Calculated properties

According to hybrid DFT (HSE06), YNiHgSi2 (space group I-4m2, no. 119) has a K0 of 118 GPa.
According to DFT (r2SCAN), Ba3In2O6 (space group Pmc21) has a K0 of 97 GPa.
According to DFT (r2SCAN), Tl2Si2O5 (space group Fm-3, no. 202) has a K0 of 23 GPa.
At the DFT (r2SCAN) level, Ti4RhCu (space group P4/mmm) shows a K0 of 151 GPa.
At the rVV10 level, LiScNiPb (space group F-43m) shows a K0 of 80 GPa.
According to DFT (r2SCAN), Tb2FeCo2 (space group Cmce, no. 64) has a K0 of 88 GPa.
At the DFT (r2SCAN) level, Na5WO4N (space group Cmc21, no. 36) shows a K0 of 64 GPa.
According to DFT (r2SCAN), SrYAu2Ga2 (space group P-3m1, no. 164) has a K0 of 68 GPa.
At the DFT (r2SCAN) level, Mg3PdGa (space group Pmmn, no. 59) shows a K0 of 66 GPa.
At the r²SCAN+U+rVV10 level, Ti2V4O9 (space group C2/c, no. 15) shows a K0 of 205 GPa.
According to DFT (r2SCAN), V4CrGa3 (space group P4/mmm) has a K0 of 111 GPa.
At the r²SCAN+rVV10 level, H2Si2C2O (space group P-3m1) shows a K0 of 70 GPa.
According to DFT (r2SCAN), TaW5Mo4 (space group P4/mmm) has a K0 of 290 GPa.
According to PET-OMat-S (machine-learned potential), Nb3CrAl2C2 (space group P3m1, no. 156) has a K0 of 160 GPa.
According to r²SCAN+rVV10, KIn2Sb2 (space group P63/mmc) has a K0 of 29 GPa.
According to DFT (r2SCAN), Y3NiIn3Ga2 (space group P-62m, no. 189) has a K0 of 83 GPa.